crystal, symmetry, theory, shear modulus of elasticity [GPa], Young modulus [GPa], lateral contraction ratio ν, density [g/cm^3], bulk modulus [GPa], elastic anisotropy (universal index)
Ti₂Co₃Ga, P-3m1, r2SCAN, 101, 256, 0.26, 7.53, 178, 0.16